DFT results

With r2SCAN, we obtain for La5Sn3As (space group P63/mcm) an energy above hull of 28 meV/atom, a cohesive energy of 4.69 eV/atom, a states at Fermi level of 0.13 per eV per atom, an unenhanced Sommerfeld coefficient of 2.70 mJ/(mol K²), a density of 6.33 g/cm³ and a formation energy with spin-orbit coupling of -1.108 eV/atom.

With r2SCAN, we obtain for orthorhombic MgRu2Ge (space group Cmcm) an energy above hull of 111 meV/atom, a cohesive energy of 4.71 eV/atom, a states at Fermi level of 0.49 per eV per atom, an unenhanced Sommerfeld coefficient of 4.64 mJ/(mol K²) and a density of 8.41 g/cm³.

With r2SCAN+rVV10, we obtain for amorphous boron silicon aluminum calcium oxide (B0.5Si0.36Al0.08Ca0.06O1.65) (remark: a learned potential made the glass) a vibrational entropy at 300 K of 1.68 k_B per atom and a zero-point energy of 114 meV/atom.

With PBEsol+DMFT, we obtain for monoclinic ScRh2Pt2In3 (space group Cm) (remark: doubtful: the cells may differ in a second way, such as a distortion that only some of them made, so their differences needn't come from the stated change) an electronic heat capacity coefficient γ of 6.648 mJ/(mol K²).